Computed values

formula; symmetry; method; bulk modulus under hydrostatic pressure [GPa]
AlPO4; Imma; r²SCAN, under hydrostatic pressure; 173